r²SCAN predicts that a-Zr0.93Lu0.07Ox (remark: a learned potential made the glass) has a static dielectric constant of 25.600.
MACE-MPA-0 (machine-learned potential) gives Ni7Hg (Fm-3m) a lowest optical phonon at the zone centre (negative if imaginary) of 81.61 cm⁻¹.
r²SCAN predicts that ilmenite LiNbO3 has a net magnetic moment of 0.00 μB per atom.
r2SCAN+U predicts that CoRh2GeO6 (R3) has an effective density of valence states at 300 K of 8.2e+20 per cm³, a distance to the next valence band of its spin of 0.00 eV and a distance to the valence top of the other spin of 0.10 eV.
r²SCAN predicts that Sr2PbO4 (Pbam) has an electron Frohlich coupling of 1.64, an electron polaron binding of 91 meV, an electron polaron mass of 0.54 m_e, a hole Frohlich coupling of 4.97, a hole polaron binding of 292 meV and a mean longitudinal polar phonon of 54 meV.
vdW-DF predicts that Ag2CuIn3 (P3m1) has a density of states within about 0.2 eV of the Fermi level of 0.325 states/eV per atom.
HSE gives ordered In0.5GaAl0.5O3 (C2/c) a computed least direct gap of 3.88 eV.
r²SCAN gives Ta2BeB2 (P4/mbm) a density of 12.04 g/cm³, an energy above competing phases of 243 meV/atom, a cohesive energy of 6.97 eV/atom and a states at Fermi level of 0.38 per eV per atom.
r2SCAN+U predicts that SrCaCo(PO4)2 (P-1) has a bulk over shear modulus of 2.15, a longitudinal sound speed of 5.98 km/s, a transverse sound speed of 3.20 km/s, a mean sound speed of 3.58 km/s, a Debye temperature of 458 K and a minimum lattice thermal conductivity of 1.3 W/(m K).
r2SCAN+rVV10 gives the (100) surface of CaYAuTe3 (P21/m) (ending in Te over Au) a surface energy of 0.56 J/m².
r2SCAN with HSE06 band edges gives a substitutional Mg impurity at the Sc site in YScO2Se (P2_1/m) (at the chemical potential limit most favorable to the defect) (remark: further charges may be stable) a formation energy with Fermi level at valence band top (charge 0) of 1.35 eV and a formation energy with Fermi level at valence band top (charge -1) of 1.74 eV.
r²SCAN predicts that Ca8Pd2Bi (C2/m) has a nearest neighbours (Ca–Pd) of 3.00 Å and a nearest neighbours (Ca–Bi) of 3.33 Å.